Computed values

We ran r2SCAN+rVV10 on hexagonal RbCr2SbTe2 (P6_3/mmc, #194) and found that its total magnetic moment per atom is 0.0 μB/atom.